dilithium tetrafluoroberyllate (Pnma) by r²SCAN → magnetic moment per atom 0.00 μ_B/atom
Na4AlGe (P4/nmm) by r²SCAN → line resistivity at 8 nm linewidth and 300 K (square cross-section, r2SCAN) 30.1 micro-ohm cm
Cs4Ba3Mg10P10 (I4/mmm) by r²SCAN → magnetic moment per atom 0.00 μ_B/atom
c-boron nitride, uniaxial strain ∥ [001]: +2.4% by GGA-PBE → strain energy per atom 7.411 meV atom⁻¹, σ (uniaxial, tension positive) 17.28 GPa